First-principles data

Formula & Symmetry & Theory & Result \\
\hline
tetragonal InGa$_{6}$ & P4/nbm, #125 & DFT-r2SCAN & mean Bader charge (In) 0.36 e; mean Bader charge (Ga) -0.06 e \\
tetragonal La$_{2}$Pd$_{4}$ZnSi$_{3}$ & P-4m2, #115 & DFT-r2SCAN & mean Bader charge (La) 1.60 e; mean Bader charge (Pd) -0.94 e; mean Bader charge (Zn) 0.25 e; mean Bader charge (Si) 0.10 e \\
trigonal SrGaTeO$_{6}$ & P-31c, #163 & DFT-r2SCAN & mean Bader charge (Sr) 1.71 e; mean Bader charge (Ga) 2.01 e; mean Bader charge (Te) 3.45 e; mean Bader charge (O) -1.20 e \\
orthorhombic Er$_{5}$Ni$_{2}$In$_{4}$ & Pbam, #55 & DFT-r2SCAN & mean Bader charge (Er) 1.38 e; mean Bader charge (Ni) -1.35 e; mean Bader charge (In) -1.04 e \\
monoclinic HfCoZn$_{11}$ & C2/m, #12 & DFT-r2SCAN & mean Bader charge (Hf) 1.51 e; mean Bader charge (Co) -0.35 e; mean Bader charge (Zn) -0.11 e \\
hexagonal Tm$_{2}$Ni$_{12}$P$_{7}$ & P-6, #174 & DFT-r2SCAN & mean Bader charge (Tm) 1.67 e; mean Bader charge (Ni) 0.10 e; mean Bader charge (P) -0.65 e \\
tetragonal Fe$_{4}$RuAl$_{5}$ & P4/mmm, #123 & DFT-r2SCAN & mean Bader charge (Fe) -1.38 e; mean Bader charge (Ru) -2.57 e; mean Bader charge (Al) 1.62 e \\
tetragonal Rb$_{4}$RhO$_{4}$ & I4/m, #87 & DFT-r2SCAN & mean Bader charge (Rb) 0.82 e; mean Bader charge (Rh) 1.23 e; mean Bader charge (O) -1.13 e \\
orthorhombic RbY$_{2}$AgTe$_{4}$ & Cmcm, #63 & r2SCAN+rVV10 & mean Bader charge (Rb) 0.78 e; mean Bader charge (Ag) 0.02 e; mean Bader charge (Y) 1.88 e; mean Bader charge (Te) -1.14 e \\
tetragonal In$_{2}$Ga & I4/mcm, #140 & DFT-r2SCAN & mean Bader charge (In) 0.12 e; mean Bader charge (Ga) -0.25 e \\
trigonal PbUHfO$_{6}$ & P-31c, #163 & DFT-r2SCAN & mean Bader charge (Pb) 1.53 e; mean Bader charge (U) 2.96 e; mean Bader charge (Hf) 2.67 e; mean Bader charge (O) -1.20 e \\
ScNiGe3 & Cmmm & DFT-r2SCAN & mean Bader charge (Sc) 1.58 e; mean Bader charge (Ni) -0.60 e; mean Bader charge (Ge) -0.33 e \\